Computed values

K2Te [Fm-3m], Br on Te's site / r2SCAN+rVV10 with HSE06 band edges / transition level ε(+1/0) measured from the VBM: 2.85 eV / transition level ε(+1/0) measured down from the CBM: 0.14 eV
Al<sub>2</sub>CaSr<sub>2</sub>As<sub>4</sub> [C2/m], electron carriers / r2SCAN with spin–orbit coupling (remark: The undoped crystal's own electrons and holes change the coefficient by 10 μV/K or more up to 10¹⁸ per cm³ at 600 K and up to 10¹⁹ at 900 K, and the second set's often at heavier doping and lower temperature too. Those values hang on the gap, and on giving electrons and holes the same relaxation time. r2SCAN usually makes a gap too narrow. HSE06 gives these bands a gap of 0.78 eV) / maximum PF/τ at room temperature: 5.9 ×10¹⁰ W/(m K² s) / maximum PF/τ at 600 K: 19 ×10¹⁰ W/(m K² s) / maximum PF/τ at 900 K: 37 ×10¹⁰ W/(m K² s)
HfSnSe2Te2 [P-3m1] / rVV10 / average volume per atom: 30 Å³/atom
LaScGa [Cmcm] / DFT (r2SCAN) / La local moment: 0.24 μB / Sc local moment: 0.25 μB
BiCrSnO6 [P42nm] / r2SCAN+U / magnitude of the Cr spin magnetic moment with spin-orbit coupling: 2.42 μB
ordered crystalline indium gallium zinc oxide, interstitial Ta diffusion, q=+5 / hybrid DFT (HSE06) (remark: The r2SCAN search in the smaller supercell gave a path whose top lies 0.4 eV above this path's highest saddle in that same cell; In r2SCAN a form with the displaced host atom further from the guest, or the host further rearranged, lies up to 1.2 eV below the lowest compact form) / migration barrier along [0 1 0]: 1.66 eV
Ga<sub>9</sub>Fe<sub>2</sub>La<sub>3</sub> [Immm] / DFT (r2SCAN) / net magnetization: 0.0 Bohr magnetons per atom
ZnWO4 [P2/c], holes / r2SCAN with spin–orbit coupling / thermopower at 900 K for a doping level of 1e+18 cm⁻³: 846 uV/K / thermopower at 900 K for a doping level of 1e+19 cm⁻³: 648 uV/K / thermopower at 900 K for a doping level of 1e+20 cm⁻³: 450 uV/K / thermopower at 900 K for a doping level of 1e+21 cm⁻³: 252 uV/K
BeBaSiO<sub>4</sub> [Cm] / DFT (r2SCAN) (remark: signs depend on the cell's orientation) / electronic contribution to the Pockels coefficient r<sub>33</sub>: -0.69 pm/V / electronic contribution to the Pockels coefficient r<sub>11</sub>: -0.89 pm/V / electronic contribution to the Pockels coefficient r<sub>31</sub>: 0.63 pm/V / electronic contribution to the Pockels coefficient r<sub>42</sub>: 0.37 pm/V / electronic contribution to the Pockels coefficient r<sub>62</sub>: 0.11 pm/V / electronic contribution to the Pockels coefficient r<sub>51</sub>: 0.26 pm/V
MgBa<sub>2</sub>O<sub>3</sub> [C2/c] / r2SCAN shifted to the HSE06 gap / RI (long-wavelength limit): 1.88 / electronic dielectric constant: 3.53 / refractive index at a wavelength of 589 nm: 1.91 / optical anisotropy Δn in the long-wavelength limit: 0.014 / birefringence Δn at 589 nm: 0.015 / V-number: 36
ZrSi<sub>2</sub>/CdTe(001) Schottky contact / DFT (r2SCAN) / interfacial energy per unit area (γ<sub>int</sub>): 0.05 J m-2
trinickel tellurate [R3] / hybrid DFT (HSE06) / mean free path above which phonons carry half of the heat at room temperature (Boltzmann transport, HSE06): 59.4 nm / 4-phonon scattering normalised by total scattering for heat-transporting modes at room temperature (phonon Boltzmann equation, HSE06 hybrid DFT): 3.6 %